r²SCAN+rVV10 run on Dy6CoTe2 (P-62m, no. 189) finished: volume of the unit cell = 232.0 Å³, number of formula units Z = 1
MACE-MPA-0+D3(BJ) (machine-learned potential) run on ordered K0.4Li0.6I (C2/m, no. 12) finished: volume of the unit cell = 662.2 Å³, number of atoms in the cell = 20, volume per atom = 33.11 Å³
MEAM (force field) run on Rh (R-3m, no. 166) finished: cell volume V (hexagonal axes, 9 atoms) = 123.5 Å³
DFT-LDA run on PbNiPt2O6 (Cmmm, no. 65) finished: cell volume V = 232.9 Å³, number of atoms in the cell = 20
r²SCAN+rVV10 run on Cs2SnBr2F2 (Pnma) finished: volume of the unit cell (28 atoms) = 879.2 Å³
r²SCAN+rVV10 run on NiMnF8 (Imm2, no. 44) finished: cell volume (20 atoms) = 214.2 Å³, volume per atom = 10.71 Å³
r2SCAN meta-GGA run on SrMgS2 (R-3m, no. 166) finished: volume of the conventional unit cell (hexagonal axes) = 267.6 Å³, number of atoms in the cell = 12
DFT-LDA run on Al2S3 (R-3c, no. 167) finished: volume of the conventional unit cell (hexagonal axes) = 508.2 Å³, number of atoms in the cell = 30, volume per atom = 16.94 Å³
DFT (PBEsol) run on TaTi (P4/nmm) finished: volume of the unit cell (4 atoms) = 68.43 Å³
r2SCAN meta-GGA run on TlYI4 (P-1, no. 2) finished: cell volume (24 atoms) = 1115 Å³
r²SCAN+rVV10 run on Ca3MgSnTe5 (P3m1, no. 156) finished: unit-cell volume (Z = 2) = 617.2 Å³, volume per atom = 30.86 Å³
r²SCAN+rVV10 run on YScCu2O4 (P-3m1) finished: unit-cell volume (Z = 1) = 111.3 Å³, volume per atom = 13.92 Å³
DFT (PBEsol) run on BeZnCdTe3 (Cc, no. 9) finished: unit cell volume = 660.5 Å³, number of atoms in the cell = 24
BEEF-vdW run on AuCd2InSe4 (Cm, no. 8) finished: cell volume (16 atoms) = 483.8 Å³
MACE-MPA-0 (machine-learned potential) run on Ba3Y4O9 (R3, no. 146) finished: unit-cell volume (hexagonal axes) = 845.4 Å³, number of formula units Z = 3, volume per atom = 17.61 Å³
r2SCAN meta-GGA run on TbRhZn (Pnma, no. 62) finished: unit-cell volume = 223.6 Å³, number of formula units Z = 4
r²SCAN0 run on Mg2BeF6 (P312, no. 149) finished: unit cell volume (9 atoms) = 84.06 Å³, volume per atom = 9.340 Å³
PET-OMat-S (machine-learned potential) run on Ga5InN6 (C2/m, no. 12) finished: unit-cell volume (Z = 2) = 251.2 Å³, volume per atom = 10.47 Å³
DFT (PBEsol) run on HfSi (Fm-3m, no. 225) finished: unit cell volume (Z = 4) = 148.7 Å³, volume per atom = 18.59 Å³
DFT-LDA run on Co4PdFe (Pmm2, no. 25) finished: unit cell volume = 65.88 Å³, number of formula units Z = 1
HSE06 hybrid DFT run on PdNiIn (P4/nmm, no. 129) finished: conventional cell volume (Z = 2) = 95.46 Å³, volume per atom = 15.91 Å³
r²SCAN+rVV10 run on ThN2H2 (Pa-3, no. 205) finished: unit-cell volume = 222.0 Å³, number of atoms in the cell = 20
r²SCAN+D3(BJ)+SOC run on Zr6SiP2 (P-62m) finished: unit cell volume = 168.8 Å³, number of atoms in the cell = 9
r²SCAN+rVV10 run on KB3O5 (P2_1/c, no. 14) finished: conventional cell volume = 1272 Å³, number of atoms in the cell = 108, volume per atom = 11.78 Å³
r²SCAN+D4 run on PtAg4H (R-3m, no. 166) finished: volume of the conventional unit cell (hexagonal axes) = 541.1 Å³, number of atoms in the cell = 36
DFT-LDA run on Sr4MoWCr2O12 (I4/mmm, no. 139) (remark: not the ground state) finished: volume of the conventional unit cell = 460.4 Å³, number of formula units Z = 2, volume per atom = 11.51 Å³
r2SCAN meta-GGA run on Na2SrHgF8 (P2/m) finished: unit cell volume (Z = 1) = 169.6 Å³
MACE-MPA-0 (machine-learned potential) run on Sc3Ir3Rh3AlGa2 (Imm2) finished: unit cell volume = 365.2 Å³, number of formula units Z = 2, volume per atom = 15.22 Å³
r²SCAN+rVV10 run on La7SbP5 (Cmcm, no. 63) finished: unit cell volume (52 atoms) = 1537 Å³
DFT (PBEsol) run on TiGa4 (Im-3m, no. 229) finished: cell volume V (Z = 2) = 206.6 Å³
r2SCAN meta-GGA run on La15ScSi24O72 (P1, no. 1) finished: unit cell volume = 1600 Å³, number of formula units Z = 1, volume per atom = 14.29 Å³
DFT (PBE) run on tetragonal BaTiO3 finished: unit cell volume (Z = 1) = 68.08 Å³